When AgCu2Al3 (P-3m1) is calculated with r²SCAN, the volume of the conventional unit cell (Z = 1) is 84.56 Å³.
When perovskite SnBaO3 is calculated with PBEsol, the conventional cell volume (Z = 1) is 70.18 Å³.
We ran PBE on PtFeSe2 (P-3m1, #164) and found that its conventional cell volume (Z = 1) is 72.09 Å³.
When AsF3 (Cmcm, #63) is calculated with r2SCAN+D3(BJ), the unit-cell volume (Z = 4) is 216.8 Å³.
We ran PBEsol on Au2Y (I4/mmm, #139) and found that its unit cell volume (6 atoms) is 121.2 Å³ and its volume per atom is 20.19 Å³.
When ordered GeTe0.25S0.75 (R3m, #160) is calculated with PBE, the conventional cell volume (hexagonal axes) is 584.5 Å³ and the number of atoms in the cell is 24.
When Be2Si2BiSb3 (C2, #5) is calculated with r²SCAN, the volume of the unit cell is 403.2 Å³ and the number of formula units Z is 2.
We ran r²SCAN on CuPtPdHf (I-4m2, #119) and found that its unit-cell volume (8 atoms) is 122.9 Å³.